Computed values

Compound; Symmetry; Case; Theory; Remark; Result; measured
Sb2S3; #2; -; r²SCAN+rVV10; -; "mh* at 14° from [111] 0.92 mₑ; mh* at 7° from [1−11] 1.2 mₑ; mh* at 22° from [10−1] 3.2 mₑ"; -
C12H12N6O2; #14; -; r²SCAN+rVV10; -; E_f 0.00 eV per atom; -
WPt12Cu3; #123; -; DFT-r2SCAN; -; "bare Drude plasma energy 3.60 eV; minimum unscreened plasma energy over polarizations 3.04 eV; LSPR quality factor −ε′/ε″ (λ = 633 nm) 0.62; solar absorptance αs (opaque) 28 %; VLT (10 nm film) 17 %; width of the photon-energy range with hyperbolic dispersion 0.00 eV"; -
Li2FeSnO4; #15; -; r²SCAN+U; -; effective mass of electrons 0.46 mₑ; -
AgCu2SbTe4; #121; point defect V_Ag^0, 40-site supercell; DFT-r2SCAN; -; average DOS within approximately ±0.4 eV of the Fermi level 0.356 states/eV per atom; -
TeS2; #166; -; HSE06, on the structure from r²SCAN+D4; -; HSE06 electronic dielectric constant 13.65; -
C17H15ClO2; P21; -; r²SCAN+rVV10; -; V/N 9.4 Å³ per atom; -
thortveitite-type Sc2Ge2O7; C2/m; -0.75% biaxial strain in the (100) plane; MS1; -; calculated electronic band gap 5.00 eV; -
Mn3Ir; P63/mmc; at 2 GPa; DFT-HSE06; -; calculated electronic band gap 0.00 eV; Mn3Ir (L12 (AuCu3 type), Pm-3m) at ambient pressure: band gap = 0 eV (metallic, no gap)
Rb6Br5F; #12; -; r²SCAN+rVV10; -; "electron DOS effective mass 0.39 mₑ; CB effective density of states at room temperature 6.2e+18 per cm³; energy difference between the first and second conduction bands 1.86 eV; hole eff. mass 4.5 mₑ; hole DOS mass mdh 6.6 mₑ; valence-band effective DOS at room temperature 4.2e+20 per cm³"; -
Ta3AlC; #63; -; DFT-r2SCAN; -; interband ε2 averaged over 800–2500 nm 32; -
RuTe2; Pa-3; N on Te's site, in the growth that favours it most; r²SCAN with HSE06 band edges; further charges may be stable; "formation energy E_f of the defect with charge +3 for a Fermi level at the top of the valence band 2.45 eV; formation energy E_f of the defect with charge +2 for a Fermi level at the top of the valence band 2.89 eV"; -